Within r²SCAN+rVV10, TaTeS (P21/m) is found to have a unit cell volume of 140.0 Å³ and a number of formula units Z of 2.
cubic Be3N2 (No. 198) was studied in r²SCAN+rVV10, where its unit cell volume equals 135.0 Å³ and its number of formula units Z equals 4.
orthorhombic K3FrBr4 (No. 65) was studied in PBEsol+D4+SOC, where its conventional cell volume equals 604.5 Å³ and its number of atoms in the cell equals 16.
Within r²SCAN+rVV10, NaLiO (P4/nmm) is found to have a cell volume (6 atoms) of 58.86 Å³.